First-principles data

When NiMnN [P4/mmm] is calculated with DFT-r2SCAN, the density is 7.01 g/cm³, the cohesive energy is 4.60 eV/atom and the states at Fermi level is 0.233 per eV per atom.
When Ca2PdIn [Fm-3m, no. 225] is calculated with DFT-r2SCAN, the density is 5.03 g/cm³, the energy above competing phases is 141 meV/atom, the cohesive energy is 3.19 eV/atom and the states at Fermi level is 0.57 per eV per atom.
We ran DFT-PBE on LuCo2Ge2 [I4/mmm] and found that its density is 9.42 g/cm³, its cohesive energy is 4.89 eV/atom and its states at Fermi level is 0.58 per eV per atom.
We ran DFT-r2SCAN on KCu3Se2 [P-3m1, no. 164] and found that its density is 4.22 g/cm³ and its cohesive energy is 3.44 eV/atom.
We ran DFT-r2SCAN on VWCP [R3m, no. 160] and found that its density is 9.545 g/cm³, its mean distance to the nearest neighbour is 2.181 Å, its lattice constant a is 3.102 Å, its lattice constant c is 17.40 Å and its mean distance from the P site to its 6 nearest neighbours is 2.565 Å.
When Li2MgO2 [P-3m1, no. 164] is calculated with DFT-r2SCAN, the density is 2.77 g/cm³, the energy above competing phases is 29 meV/atom and the cohesive energy is 4.46 eV/atom.
When Ca2Ni3F12 [P1, no. 1] is calculated with r2SCAN+U, the density is 3.83 g/cm³ and the energy above competing phases is 27 meV/atom.
When Na2CdZnF6 [P21/c] is calculated with DFT-r2SCAN, the density is 4.52 g/cm³, the energy above competing phases is 35 meV/atom and the cohesive energy is 3.69 eV/atom.
When AcRuH3 [Pm-3m, no. 221] is calculated with DFT-PBEsol, the density is 9.73 g/cm³ and the states at Fermi level is 0.32 per eV per atom.
We ran DFT-r2SCAN on La2MnFeSi4 [Amm2, no. 38] and found that its density is 5.45 g/cm³, its energy above competing phases is 15 meV/atom, its cohesive energy is 4.91 eV/atom and its states at Fermi level is 0.46 per eV per atom.
When LiSn2Se3 [Immm] is calculated with r2SCAN+rVV10, the density is 5.61 g/cm³, the energy above competing phases is 25 meV/atom, the cohesive energy is 3.46 eV/atom and the states at Fermi level is 0.35 per eV per atom.
We ran DFT-r2SCAN on U9C3P2S4 [P-3m1, no. 164] and found that its density is 10.91 g/cm³, its cohesive energy is 6.19 eV/atom and its states at Fermi level is 0.84 per eV per atom.
When LaAc3Te6 [R-3c, no. 167] is calculated with r2SCAN+D4, the density is 7.18 g/cm³.
When Ba2MgCl6 [C2/m] is calculated with r2SCAN+rVV10, the density is 3.66 g/cm³, the energy above competing phases is 35 meV/atom and the cohesive energy is 4.30 eV/atom.
When ReCoOsIr7 [P4/nmm, no. 129] is calculated with DFT-r2SCAN, the density is 21.17 g/cm³, the energy above competing phases is 11 meV/atom, the cohesive energy is 7.07 eV/atom and the states at Fermi level is 0.79 per eV per atom.
When CuWO3F2 [P21/m, no. 11] is calculated with DFT-r2SCAN, the density is 6.23 g/cm³ and the cohesive energy is 5.29 eV/atom.